strontium sulfate (Cmcm) by r²SCAN -> ΔE_hull 9 meV/atom, cohesive energy 5.10 eV atom⁻¹, density 3.50 g/cm^3; vs experiment: SrSO4 (celestite, Pnma): density 3.972 g/cm³ (single crystal, 298 K)
NaBeSb (P6₃/mmc) by r²SCAN -> ΔE_hull 3 meV/atom, cohesive energy 2.78 eV atom⁻¹, density 3.68 g/cm^3, ΔEf with SOC -0.301 eV atom⁻¹; vs experiment: density 3.71 g/cm³ (Ni2In type, directly measured density)
RbK2AgO2 (Pnnm) by r²SCAN -> ΔE_hull 5 meV/atom, cohesive energy 2.88 eV atom⁻¹, density 3.60 g/cm^3
Cs₂GeS₃ (C2/m) by r2SCAN+rVV10 -> ΔE_hull 0.0 meV/atom, cohesive energy 3.64 eV atom⁻¹, density 3.61 g/cm^3
Zn₄MnTe₅ (Cm) by r2SCAN+rVV10 -> ΔE_hull 11 meV/atom, cohesive energy 2.80 eV atom⁻¹, density 5.53 g/cm^3, ΔEf with SOC -0.521 eV atom⁻¹
BiInSn₂Te₅ (Cmc2₁) by r2SCAN+rVV10 -> ΔE_hull 35 meV/atom, cohesive energy 3.02 eV atom⁻¹, density 6.55 g/cm^3, ΔEf with SOC -0.252 eV atom⁻¹
Nd₂Ti₂O₅S₂ (I4/mmm) by r²SCAN (remark: 4f levels left out) -> ΔE_hull 0.0 meV/atom, density 5.09 g/cm^3
SrCuInSe₃ (P2₁/m) by r2SCAN+rVV10 -> ΔE_hull 44 meV/atom, cohesive energy 3.91 eV atom⁻¹, density 5.75 g/cm^3
Na6MgO4 (P63mc) by r²SCAN -> ΔE_hull 13 meV/atom, cohesive energy 3.41 eV atom⁻¹, density 2.62 g/cm^3
RbIrTeO6 (P312) by r²SCAN -> ΔE_hull 19 meV/atom, cohesive energy 4.18 eV atom⁻¹, density 5.53 g/cm^3, ΔEf with SOC -1.161 eV atom⁻¹
Pb₆WO₆(BO₃)₂ (Cmcm) by r2SCAN+rVV10 -> ΔE_hull 2 meV/atom, cohesive energy 5.38 eV atom⁻¹, density 8.05 g/cm^3, ΔEf with SOC -1.784 eV atom⁻¹; vs experiment: density 7.935 g/cm³ (calculated from X-ray cell, X-ray diffraction)
lithium guanidinate (P2₁/c) by r2SCAN+rVV10 -> ΔE_hull 10 meV/atom, cohesive energy 4.11 eV atom⁻¹, density 1.54 g/cm^3
Li₂PtTeO₆ (Pnn2) by r²SCAN -> ΔE_hull 0.0 meV/atom, cohesive energy 4.20 eV atom⁻¹, density 6.88 g/cm^3, ΔEf with SOC -1.391 eV atom⁻¹
CsTl₂BiF₆ (P2₁/c) by r²SCAN -> ΔE_hull 43 meV/atom, cohesive energy 3.61 eV atom⁻¹, density 6.37 g/cm^3, ΔEf with SOC -2.274 eV atom⁻¹
YBi₂MnO₆ (P1) by r2SCAN+U -> ΔE_hull 90 meV/atom, density 7.52 g/cm^3, ΔEf with SOC -2.033 eV atom⁻¹
C₁₂H₁₀Cl₃P (C2/c) by r2SCAN+rVV10 -> ΔE_hull 151 meV/atom, cohesive energy 4.86 eV atom⁻¹, density 1.62 g/cm^3
RbCd(CO₃)F (P6̄m2) by r²SCAN -> ΔE_hull 43 meV/atom, cohesive energy 4.58 eV atom⁻¹, density 4.50 g/cm^3
ZnCr₂GeO₆ (R3) by r2SCAN+U -> ΔE_hull 66 meV/atom, density 5.72 g/cm^3
BaCaB₂O₅ (P2₁/c) by r²SCAN -> ΔE_hull 2 meV/atom, cohesive energy 6.45 eV atom⁻¹, density 3.74 g/cm^3; vs experiment: density 3.759 g/cm³ (single crystal, calculated from X-ray cell, X-ray diffraction)
Ag₂BiZnF₈ (P2/m) by r²SCAN -> ΔE_hull 78 meV/atom, cohesive energy 3.35 eV atom⁻¹, density 6.30 g/cm^3, ΔEf with SOC -1.924 eV atom⁻¹
C₂H₂N₁₀Rb₂ (P2₁/c) by r2SCAN+rVV10 -> ΔE_hull 183 meV/atom, cohesive energy 4.45 eV atom⁻¹, density 2.77 g/cm^3
Tl₅SeBr₂F (Cmc2₁) by r2SCAN+rVV10 -> ΔE_hull 33 meV/atom, cohesive energy 2.99 eV atom⁻¹, density 7.96 g/cm^3, ΔEf with SOC -0.881 eV atom⁻¹
TlAg₂IrCl₆ (R3̄) by r2SCAN+rVV10 -> ΔE_hull 37 meV/atom, cohesive energy 3.21 eV atom⁻¹, density 5.35 g/cm^3, ΔEf with SOC -0.779 eV atom⁻¹
LiAgBr₄ (C2/c) by r2SCAN+rVV10 -> ΔE_hull 45 meV/atom, cohesive energy 2.47 eV atom⁻¹, density 4.54 g/cm^3
C₁₆H₁₂Br₂CuN₈ (P1̄) by r2SCAN+rVV10 -> ΔE_hull 325 meV/atom, cohesive energy 4.97 eV atom⁻¹, density 2.05 g/cm^3
CrSnO₄ (P2₁/c) by r²SCAN -> ΔE_hull 73 meV/atom, cohesive energy 4.97 eV atom⁻¹, density 6.06 g/cm^3, ΔEf with SOC -1.950 eV atom⁻¹
MnTa₂S₆ (P1̄) by r2SCAN+rVV10 -> ΔE_hull 31 meV/atom, cohesive energy 5.34 eV atom⁻¹, density 5.31 g/cm^3, ΔEf with SOC -1.049 eV atom⁻¹
RbCuF₄ (P2₁/c) by r²SCAN -> ΔE_hull 41 meV/atom, cohesive energy 3.52 eV atom⁻¹, density 4.10 g/cm^3
SrYCuSe₂S (Cmcm) by r²SCAN -> ΔE_hull 0.0 meV/atom, cohesive energy 4.83 eV atom⁻¹, density 5.11 g/cm^3
C₁₀H₂₄BrN₂NaO₅ (C2) by r2SCAN+rVV10 -> ΔE_hull 121 meV/atom, cohesive energy 4.18 eV atom⁻¹, density 1.64 g/cm^3
CaEu₂(BO₃)₂ (C2/m) by r²SCAN -> ΔE_hull 18 meV/atom, cohesive energy 6.33 eV atom⁻¹, density 5.61 g/cm^3
Cs₂OsH₇ (C2/c) by r²SCAN -> ΔE_hull 53 meV/atom, cohesive energy 2.77 eV atom⁻¹, density 4.43 g/cm^3, ΔEf with SOC -0.185 eV atom⁻¹